Computed values

We ran SevenNet-l3i5 (machine-learned potential) on O11PbTa2V2 (R-3m, #166) and found that its cell volume V (hexagonal axes, Z = 3) is 757.8 Å³. We ran SOGGA on AlHgIS (P3m1, #156) and found that its cell volume V is 112.1 Å³, its number of atoms in the cell is 4 and its volume per atom is 28.01 Å³. When Cd3O6Pu (R-3, #148) is calculated with r2SCAN meta-GGA, the cell volume V (hexagonal axes, Z = 6) is 870.0 Å³. We ran optB88-vdW on B6ClK3O10 (R3m, #160) and found that its cell volume V (hexagonal axes, Z = 3) is 780.6 Å³ and its volume per atom is 13.01 Å³. We ran PBEsol+D3(BJ) on SZn (P42/mnm, #136) and found that its cell volume V is 156.5 Å³ and its number of formula units Z is 4. When Mn3(BO3)2 (R32) is calculated with r2SCAN+U, the cell volume V (hexagonal axes, 33 atoms) is 343.9 Å³ and the volume per atom is 10.42 Å³. We ran PET-OMat-S (machine-learned potential) on NiPd (R-3m, #166) and found that its cell volume V (hexagonal axes) is 79.53 Å³ and its number of formula units Z is 3. We ran r2SCAN meta-GGA on Ir2Nd5 (C2/c, #15) and found that its cell volume V is 807.8 Å³ and its number of atoms in the cell is 28. We ran DFT-LDA on SbSn (Immm, #71) and found that its cell volume V is 110.2 Å³, its number of formula units Z is 2 and its volume per atom is 27.55 Å³. When NiThN2 (P4/mmm) is calculated with r2SCAN meta-GGA, the cell volume V (Z = 1) is 50.64 Å³. When Cd4SSeTe2 (C2/m, #12) is calculated with MACE-MPA-0 (machine-learned potential), the cell volume V is 408.8 Å³, the number of atoms in the cell is 16 and the volume per atom is 25.55 Å³. When half-Heusler GeNiZr is calculated with DFT (PBE), the cell volume V is 206.2 Å³ and the number of formula units Z is 4. When G-phase Co16Sc6Si7 is calculated with r2SCAN meta-GGA, the cell volume V (Z = 4) is 1466 Å³. When Ba2PdRh (Cm, #8) is calculated with r2SCAN meta-GGA, the cell volume V (8 atoms) is 239.5 Å³. We ran r2SCAN meta-GGA on Ge3Si4Sn5 (P3m1, #156) and found that its cell volume V is 318.3 Å³ and its number of atoms in the cell is 12. When Ba24O40RhV7 (I-4m2, #119) is calculated with r2SCAN+U, the cell volume V (144 atoms) is 2526 Å³.